DFT results

wadsleyite-type Zn₂SiO₄ was studied in r2SCAN shifted to the HSE06 gap, where its energy at which direct absorption first reaches 1 per micrometre equals 5.39 eV, its calculated offset of the absorption onset above the band gap equals 1.17 eV, its energy at which direct absorption first reaches 10 per micrometre equals 6.34 eV, its α_direct at λ = 589 nm equals 0.00 per μm and its η_max of an ideal 0.5 μm thick solar cell (direct transitions only) equals 0.0 %.
Mn3FeAs2 (space group Ibam) was studied in r²SCAN, where its ρλ along the worst axis equals 86.4 ×10⁻¹⁶ Ω m².
Within HSE06, Zn₄SnTe₅ (zinc tin telluride) (space group I4/mmm) is found to have a calculated band gap of 0.00 eV.
Within r²SCAN, YCuZnP₂ (yttrium copper zinc phosphide) (space group P3m1) is found to have a Zn-site Vzz of -0.49 ×10²¹ V/m², an EFG asymmetry parameter η at the Zn site of 0.00, a Zn quadrupolar coupling magnitude of 1.45 MHz and a highest Zn NQR frequency of 0.436 MHz.